BaCuP2 (space group Cmcm) was studied in DFT (r2SCAN), where its imaginary part of the interband dielectric function at 3 eV equals 9.0 and its imaginary part of the interband dielectric function at 5 eV equals 8.5.
TaFe$_{4}$Sn (space group F$\bar{4}$3m) was studied in DFT (r2SCAN), where its imaginary part of the interband dielectric function at 0.5 eV equals 48, its imaginary part of the interband dielectric function at 0.75 eV equals 44, its imaginary part of the interband dielectric function at 1 eV equals 59, its imaginary part of the interband dielectric function at 1.25 eV equals 51, its imaginary part of the interband dielectric function at 1.5 eV equals 40 and its imaginary part of the interband dielectric function at 2 eV equals 28.
Within r²SCAN+rVV10, CsAlSi (space group P4/nmm) is found to have an imaginary part of the interband dielectric function at 0.5 eV of 0.45, an imaginary part of the interband dielectric function at 0.75 eV of 2.3, an imaginary part of the interband dielectric function at 1 eV of 6.8, an imaginary part of the interband dielectric function at 1.25 eV of 4.9, an imaginary part of the interband dielectric function at 1.5 eV of 3.2 and an imaginary part of the interband dielectric function at 2 eV of 5.6.
Ni3Ge2 (space group Pmma) was studied in DFT (r2SCAN), where its imaginary part of the interband dielectric function at 3 eV equals 9.9 and its imaginary part of the interband dielectric function at 5 eV equals 13.